DFT results

According to r2SCAN+rVV10, C8H16N4S2 (C2/c, No. 15) has an electron density-of-states effective mass of 9.6 m0, an effective density of states in the conduction band at room temperature of 7.4e+20 cm⁻³, a splitting between the lowest and second-lowest conduction bands of 0.00 eV, an effective mass of a hole (m*_h) of 4.0 m0, an effective hole mass for density of states calculations of 9.2 m0 and a valence-band effective DOS at room temperature of 7e+20 cm⁻³. At the DFT (r2SCAN) level, TlKO2 (R-3m, No. 166) (at 300 K) shows a κ_lat (a axis) of 5.4 W m-1 K-1, a lattice thermal conductivity along the b axis of 5.4 W m-1 K-1 and a phonon thermal conductivity parallel to c of 3.3 W m-1 K-1. According to hybrid DFT (HSE06), C_{O}–Ti_{Hf} in m-HfO2 (remark: some electrons of C_O–Ti_Hf(-3) may be the host's own) has a (2−/3−) defect level above the top of the valence band of 5.01 eV and a (2−/3−) defect level below the bottom of the conduction band of 0.68 eV. At the DFT (r2SCAN) level, Ga10NiLa3 (Immm, No. 71) (spin-orbit: if heavy) shows an α²F-weighted log-average phonon energy from r2SCAN, including any correction for SOC of 13.2 meV and an electron–phonon coupling constant times mean square phonon energy of 78.5 meV². According to DFT (r2SCAN), Sr3Sb2O6 (P-1) has a formation energy from the elements of -2.42 eV/atom. At the BEEF-vdW level, CaMgSi (Pnma) shows a formation energy from the elements of -0.43 eV/atom. According to DFT (r2SCAN), Rh9WTi2 (R3m, No. 160) has a Ti 3d partial density of states at the Fermi level per eV per Ti atom of 0.49, a W 5d partial density of states at the Fermi level per eV per W atom of 0.47 and a Rh 4d partial density of states at the Fermi level per eV per Rh atom of 0.58. According to DFT (r2SCAN), LaRbCs2F6 (P2_1/c, No. 14) has a hydrostatic pressure coefficient of the energy gap of 113 meV/GPa, a computed bandgap volume deformation potential α_V of -3.20 eV, a computed rate of change of the minimum vertical gap with the natural logarithm of volume of -3.20 eV and a bulk modulus of 28.3 GPa. According to MACE-MPA-0 (machine-learned potential), Co3SnGe2 (P6/mmm, No. 191) has a formation energy from the elements of -0.25 eV/atom. According to DFT (r2SCAN), In2PtBaGe (I4mm, No. 107) has an elastic shear modulus of 30.1 GPa, a Young's modulus of 78.4 GPa, a ν of 0.30, a crystallographic density D_x of 8.43 g/cc, a bulk modulus of 65.5 GPa and a universal elastic anisotropy (A_U) of 0.10. According to r2SCAN+rVV10 with HSE06 band edges, the point defect N_{Se} in ordered Hg0.25Cd0.75Se (Pmn2_1, No. 31) (site 2a at 0 0.83 0.13, in the growth that favours it most) has an E_form (E_F at midgap) of 3.93 eV. According to DFT (r2SCAN), Ni10YBa (Pmmm, No. 47) has a Bader partial charge averaged over Ba sites of 1.09 e, a Bader partial charge averaged over Y sites of 1.75 e and a Bader partial charge averaged over Ni sites of -0.28 e. According to DFT-PBEsol, CaZnSSe (Pmm2) (remark: doubtful) has a m_h* (harmonic average over directions) of 1.356 m0. At the r2SCAN+U level, TiLi4F7 (Imm2, No. 44) shows an electron density-of-states effective mass of 13 m0, an effective density of states in the conduction band at room temperature of 1.1e+21 cm⁻³, a splitting between the lowest CB and the next like-spin CB of 0.00 eV, an energy of the opposite-spin conduction band minimum above the CBM of 0.68 eV, an effective hole mass for density of states calculations of 14 m0 and a valence-band effective DOS at room temperature of 1.3e+21 cm⁻³. According to DFT (r2SCAN), the (101) surface of Zr2PdH2 (I4/mmm) (ending in Pd over H) has a work function Φ of 4.19 eV. According to r2SCAN+D3(BJ)-ATM, the point defect Sb_{Te} in Zn3S2Te (P6_3mc, No. 186) (1 in 6) has a computed E_LUMO − E_HOMO of 0.000 eV. According to DFT (r2SCAN), LiMnAs (P4/nmm) has a Li RMS displacement per axis at 0 K of 0.092 Å, a Mn RMS displacement per axis at 0 K of 0.047 Å and an As RMS displacement per axis at 0 K of 0.042 Å. At the G0W0@HSE06 level, MnLaAsTe (Pmmn, No. 59) (start: HSE06) shows an E_g (G0W0/HSE06) of 0.81 eV, a minimum direct quasiparticle gap within a single spin channel (G_0W_0, HSE06 starting point) of 1.19 eV, a splitting between majority- and minority-spin conduction band edges in HSE06-based G0W0 of 0.00 eV and a splitting between majority- and minority-spin valence band edges in HSE06-based G0W0 of 0.00 eV. At the HSE06 + spin-orbit coupling level, p-type conduction in ordered BeSiAs1.5P0.5 (C2, No. 5) shows a S (900 K, doping 1e+18 cm⁻³) of 647 μV K⁻¹, a S (900 K, doping 1e+19 cm⁻³) of 450 μV K⁻¹, a S (900 K, doping 1e+20 cm⁻³) of 262 μV K⁻¹ and a S (900 K, doping 1e+21 cm⁻³) of 110 μV K⁻¹. According to r2SCAN+U, the (001) surface of Zn3V4(PO4)6 (P-1) (ending in O over V, O and P) has a shift of the outer O atoms toward the vacuum, relative to the slab midplane of -0.02 Å. At the DFT (r2SCAN) level, TiCr2Se4 (Cm, No. 8) shows a Cr 3d partial density of states at the Fermi level per eV per Cr atom of 0.31, a Ti 3d partial density of states at the Fermi level per eV per Ti atom of 0.66 and a Se 4p partial density of states at the Fermi level per eV per Se atom of 0.079. At the r2SCAN+rVV10 level, amorphous (SiO2)0.649(Al2O3)0.216(Y2O3)0.135 (remark: a learned potential made the glass) shows an optical dielectric constant of 2.68 and a total static dielectric constant of 7.94. According to DFT (r2SCAN), AlPd4La2Si3 (P-4m2, No. 115) has a La 5d partial density of states at the Fermi level per eV per La atom of 0.83, a La 4f partial density of states at the Fermi level per eV per La atom of 0.074, a Pd 4d partial density of states at the Fermi level per eV per Pd atom of 0.28, an Al 3p partial density of states at the Fermi level per eV per Al atom of 0.58 and a Si 3p partial density of states at the Fermi level per eV per Si atom of 0.52. At the r2SCAN+rVV10 level, Bi6PbMg8 (R-3, No. 148) shows an energy above hull (E_hull) of 1 meV per atom, a cohesion energy of 2.47 eV/atom, a crystallographic density D_x of 6.41 g/cc and a heat of formation with spin-orbit effects included of -0.244 eV/atom.